DFT (LDA) run on InGaSTe [Pm] (remark: doubtful: it includes the strain energy of another functional's geometry) finished: formation energy = -0.4 eV atom⁻¹